MnIrO4 [Cmmm], u: 3.0, double counting: following, bands: r2scan, kelvin: 600 by r2SCAN+DMFT at 600 K with U = 3 eV, paramagnetic, with an assumed rate for phonons (remark: with mostly assumed scattering) -> DMFT resistivity in the paramagnetic state at 600 K 215 μΩ cm, paramagnetic DMFT Seebeck coefficient at 600 K -2 uV/K